Computed values

Calculations on Cu₂Au₆Zn (space group C2/m) with r2SCAN meta-GGA yield a principal EFG component Vzz at the Cu site of -0.63 ×10²¹ V/m², a Cu quadrupolar asymmetry parameter ηQ of 0.13, a magnitude of the Cu quadrupole coupling constant of 3.33 MHz, a position of the highest-frequency peak in the copper NQR spectrum of 1.67 MHz, a principal EFG component Vzz at the Zn site of -2.63 ×10²¹ V/m² and a Zn quadrupolar asymmetry parameter ηQ of 0.88. Calculations on CuAlS₂ (space group P6₃/mmc) with DFT (PBEsol) yield a wavenumber of the lowest-lying optical phonon at the Brillouin zone centre (negative if imaginary) of 23.92 1/cm, an average ε∞ of 7.130 and a zero-frequency electronic refractive index (directional average) of 2.670. In the lab, CuAlS2 (chalcopyrite, I-42d) shows a refractive index of 2.4. Calculations on xenotime YPO₄ (space group I4₁/amd) with DFT (PBEsol) (remark: the highest polar mode's) yield an ωTO(Γ) of 1036 1/cm. With r2SCAN with HSE06 band edges, we obtain for Bi vacancy in AgBi3O2(PO4)2 (space group P1) (site 1a at 0.18 0.59 0.07) a ZPL energy for electron capture by the -2 charge state of 2.13 eV, a reorganisation energy λ for electron capture by a centre of charge -2 of 0.93 eV, an average phonon energy for electron capture in charge state -2 of 58 meV, a classical ΔEb for nonradiative electron capture at charge -2 of 0.39 eV, a luminescence band maximum for radiative capture of an electron by the defect with charge -2 of 1.20 eV and a PL FWHM (300 K, electron capture, initial charge -2) of 0.61 eV. With DFT (PBEsol), we obtain for Rh₈CuNi (space group P4/mmm) (superlattice period 1 + 1) a V/N of 13.0 A^3/atom. With r2SCAN meta-GGA, we obtain for HfNbRu₂ (space group P4/mmm) an absorption cross section per particle volume (C_abs/V) for a small sphere immersed in water, 400 to 700 nm of 8.4 μm²/μm³ and an absorption cross section per particle volume (C_abs/V) for a small sphere immersed in water, 700 to 1350 nm of 5.5 μm²/μm³. With r2SCAN meta-GGA, we obtain for YbGa₅ (space group I4/mmm) a λ at the reflectance dip of 600 nm and a reflectivity at the dip of 58 %. With r2SCAN+rVV10, we obtain for CdZn₂Se₃ (space group Cc) an electron DOS mass mde of 0.12 m_0, a conduction band effective density of states Nc at room temperature of 1e+18 cm⁻³, a splitting between the lowest and second-lowest conduction bands of 1.31 eV, a hole effective mass mp* of 0.71 m_0, a density of states effective mass of holes of 1.7 m_0 and an effective density of states in the valence band at room temperature of 5.5e+19 cm⁻³. Calculations on a (101̄)-oriented monoclinic double perovskite Sr₂ScNbO₆ surface (O termination above O and O) with r2SCAN meta-GGA yield an energy of occupied surface states above the valence band maximum of 0.36 eV and a mean in-plane tensile surface stress of 0.9 N/m. With r2SCAN meta-GGA, we obtain for Ti₂TaPb (space group P4/mmm) an imaginary dielectric function ε2 (interband only) at 3 eV of 19 and an imaginary dielectric function ε2 (interband only) at 5 eV of 12. Calculations on Mg₆ZnAlSbTe₇ (space group Pm) with r2SCAN+rVV10 yield a V/N of 32.1 A^3/atom. Calculations on PrCuPb (space group P6₃/mmc) with HSE06 hybrid DFT yield an undoped thermopower S at room temperature with relaxation time inversely proportional to the DOS of 12 μV/K, an undoped thermopower S at 600 K with relaxation time inversely proportional to the DOS of 14 μV/K and an undoped thermopower S at 900 K with relaxation time inversely proportional to the DOS of 16 μV/K. With r2SCAN+rVV10, we obtain for C₁₆H₁₂Br₂N₄Zn (space group P1̄) a V/N of 11.3 A^3/atom. With r2SCAN shifted to the HSE06 gap, we obtain for Sr2PtN2 (space group I4/mmm) a refractive index n (λ → ∞) of 2.84, an optical permittivity ε_opt of 8.08, a n at 589 nm of 4.24, an optical birefringence (λ → ∞) of 0.992 and a Δn(589 nm) of 2.749. Calculations on HfFe₂Pd₉ (space group P4/mmm) with r2SCAN meta-GGA yield a modulus of elasticity in shear of 75.2 GPa, a Young's modulus of 199 GPa, a transverse contraction ratio of 0.32, a density of 11.6 g/cm³, a bulk modulus B of 187 GPa and an AU of 0.79. With r2SCAN meta-GGA, we obtain for K₂IrH₂F₈ (space group P2₁/c) a saturation magnetisation μ_0M_s of 0.063 T.